First-principles data

monoclinic HfO2 in P21/c, Si on Hf's site by HSE06 → charge-state transition level (0/+1) referenced to the VBM 0.70 eV, charge-state transition level (0/+1) under the CBM 4.99 eV, charge-state transition level (−1/0) referenced to the VBM 4.70 eV, charge-state transition level (−1/0) under the CBM 0.98 eV
MgB12C2 in Imma, B vacancy, site 8h at 0 0.09 0.68 by HSE06 (remark: further charges may be stable) → charge-state transition level (−2/−1) referenced to the VBM 2.43 eV, charge-state transition level (−2/−1) under the CBM 0.51 eV
Ba2CaBi2 in Cmc21, No. 36, tellurium at the bismuth position (Te_{Bi}), site 4a at 0 0.18 0.74 by r²SCAN+rVV10 with HSE06 band edges → charge-state transition level (0/+1) referenced to the VBM 1.34 eV, charge-state transition level (0/+1) under the CBM 0.02 eV
MgTe2O5 in Pbcn, No. 60, hydrogen at an interstitial site (H_{i}) by r²SCAN with HSE06 band edges (remark: further charges may be stable) → charge-state transition level (−1/+1) referenced to the VBM 2.04 eV, charge-state transition level (−1/+1) under the CBM 1.33 eV
a-O60Sr20Ti20, niobium at the titanium position (Nb_{Ti}), mean over sites by r2SCAN (remark: the same calculation in HSE06 failed its lab check; a learned potential made the glass) → charge-state transition level (0/+1) referenced to the VBM 3.16 eV, charge-state transition level (−1/0) referenced to the VBM 3.55 eV, charge-state transition level (−1/+1) referenced to the VBM 3.35 eV
monoclinic barium magnesium disilicate, aluminum at the silicon position (Al_{Si}) by r²SCAN with HSE06 band edges (remark: further charges may be stable) → charge-state transition level (−1/0) referenced to the VBM 1.86 eV, charge-state transition level (−1/0) under the CBM 4.39 eV
Ga3AlSb4 in P-43m, Cr on Ga's site by r²SCAN+rVV10 with HSE06 band edges → charge-state transition level (−1/0) referenced to the VBM 0.33 eV, charge-state transition level (−1/0) under the CBM 0.73 eV, charge-state transition level (−2/−1) referenced to the VBM 0.86 eV, charge-state transition level (−2/−1) under the CBM 0.20 eV
α-aluminum fluoride, aluminum-site vacancy (V_{Al}) by HSE06 (remark: further charges may be stable) → charge-state transition level (+1/+2) referenced to the VBM 0.96 eV, charge-state transition level (+1/+2) under the CBM 9.56 eV, charge-state transition level (0/+1) referenced to the VBM 1.69 eV, charge-state transition level (0/+1) under the CBM 8.83 eV, charge-state transition level (−1/0) referenced to the VBM 2.90 eV, charge-state transition level (−1/0) under the CBM 7.62 eV
CdInAsS in R3m, No. 160, hydrogen at an interstitial site (H_{i}) by r²SCAN+rVV10 with HSE06 band edges → charge-state transition level (0/+1) referenced to the VBM 0.91 eV, charge-state transition level (0/+1) under the CBM 0.01 eV
β-Ga2O3 in C2/m, Sn on Ga's site next to interstitial H by PBE0 → charge-state transition level (0/+2) referenced to the VBM 4.35 eV
high-temperature yttrium borohydride, silicon at the boron position (Si_{B}) by HSE06 → charge-state transition level (0/+1) referenced to the VBM 4.80 eV, charge-state transition level (0/+1) under the CBM 1.09 eV, charge-state transition level (−1/0) referenced to the VBM 5.07 eV, charge-state transition level (−1/0) under the CBM 0.82 eV
β-tantalum oxynitride, carbon at the nitrogen position (C_{N}) by HSE06 → charge-state transition level (+2/+3) referenced to the VBM 1.40 eV, charge-state transition level (+2/+3) under the CBM 1.75 eV